compound & space group & method & reflectance at 450 nm [%] & reflectance at 550 nm [%] & reflectance at 633 nm [%] & reflectance at 650 nm [%] \\
\hline
BaRhSb & P21/c & r²SCAN+rVV10 & 39 & 44 & 45 & 45 \\
AlCu₆Ge & Pmm2 & r2SCAN & 59 & 43 & 66 & 71 \\
BiAs & R3m & r²SCAN+rVV10 & 77 & 72 & 68 & 67 \\
InLa & Cmcm & r2SCAN & 56 & 58 & 59 & 59 \\
Y₅As₄S & I4/m & r2SCAN & 34 & 33 & 31 & 31 \\
GdBa₂O₄ & I4/mmm & r2SCAN & 4 & 31 & 29 & 29 \\
Zn₁₆AgCa₂ & R3m & r2SCAN & 71 & 68 & 67 & 67 \\
WY₃B₇ & Cmcm & r2SCAN & 41 & 42 & 41 & 41 \\
YbCmO4 & R-3m & r2SCAN & 17 & 25 & 21 & 21 \\
InCo₄ & I4/m & r2SCAN & 53 & 59 & 60 & 61 \\
BiSnNi₂ & Pmmn & r2SCAN & 54 & 51 & 58 & 59 \\
AlGaLa & C2/m & r2SCAN & 56 & 57 & 56 & 56 \\
PdIr₂RuLa₆ & R3 & r2SCAN & 50 & 48 & 48 & 48 \\
Ga₃Au₂Ca₂ & C2/m & r2SCAN & 64 & 61 & 67 & 66 \\
Ni₆Ca₂GeC & R-3m & r2SCAN & 43 & 49 & 56 & 57 \\
ordered LiMg₀.₅Zn₀.₅PdGa & P-4m2 & r2SCAN & 38 & 63 & 84 & 85 \\
Sr₃Ge₂Si₂ & C2/m & r2SCAN & 41 & 39 & 39 & 39 \\
W₃Ta₂ & P4/mmm & r2SCAN & 50 & 51 & 57 & 58 \\
ScPd2Zn & Fm-3m & r2SCAN & 34 & 40 & 44 & 46 \\
AlGa₄Cu₃Y₂ & P-4m2 & r2SCAN & 48 & 52 & 50 & 49 \\
Ga₈Pd₄La & I4/mmm & r2SCAN & 55 & 62 & 62 & 62 \\
GaRu₂Sc₂ & Immm & r2SCAN & 53 & 54 & 52 & 52 \\
Sc₆AsS₅ & C2/m & r2SCAN & 12 & 28 & 58 & 63 \\
Ni6RhZn & P4/mmm & r2SCAN & 65 & 69 & 70 & 70 \\
Mg2Ni3IrSi4 & P-4m2 & r2SCAN & 57 & 59 & 56 & 56 \\
CaPdPt & Imma & r2SCAN & 50 & 55 & 65 & 66 \\
TiZr₂Mg & P4/mmm & r2SCAN & 61 & 62 & 62 & 63 \\
Ga₂Ir₂CoMn₂V & P-4m2 & r2SCAN & 53 & 48 & 48 & 48 \\
Hf₅Mg & P-62m & r2SCAN & 51 & 54 & 56 & 57 \\
cubic CsHgCl3 & Pm-3m & r²SCAN+rVV10 & 15 & 14 & 14 & 14 \\
IrLi₂Si₃ & P6₃/mmc & r2SCAN & 45 & 47 & 42 & 40 \\
AgSe3 & I4/mmm & r2SCAN & 76 & 75 & 81 & 83 \\